Simulation summary

* In2GaP3 (Imm2): PET-OMat-S (machine-learned potential) heat of formation -0.3 eV atom⁻¹
* Hf₃Si₂ (P4/mbm, No. 127): isotropic Eliashberg theory in PBEsol superconducting transition temperature from isotropic Eliashberg theory 0.2 K
* rubidium polyphosphate (P2₁/c, No. 14): hybrid DFT (HSE06) calculated min. direct gap 7.15 eV
* KBeB₂N₃ (Cmcm, No. 63), temperature: 300, bands: hse06, carriers: holes, doping: 19: strained cells' levels (r²SCAN, without spin-orbit coupling) valence-band deformation potential 2.4 eV